Computed values

With r2SCAN, we obtain for Li4Cu3Mn3Sn2O16 (C2/m) (remark: the magnetic order is undecided) a total spin moment of 8.00 μB per formula unit. With r2SCAN, we obtain for Ba3Ti3O6(BO3)2 (P-62m) a total spin moment of 0.00 μB per formula unit. With r2SCAN, we obtain for Rb2LiAlF6 (P-3m1) a total spin moment of 0.00 μB per formula unit. Calculations on LiH2AsO4 (C2/c) with r²SCAN+D4 yield a total spin moment of 0.00 μB per formula unit. Calculations on ZrGa intermetallic (I4_1/amd) with r2SCAN yield a total spin moment of 0.00 μB per formula unit. With r2SCAN, we obtain for AlTi4N3 MAX phase a total spin moment of 0.00 μB per formula unit. With r²SCAN+D4, we obtain for GdNi (Cmcm) a total spin moment of 7.4 μB per formula unit. Calculations on Mn3Ga2Al intermetallic (P2/m) with BEEF-vdW (remark: another spin order may be lower) yield a total spin moment of 7.54 μB per formula unit.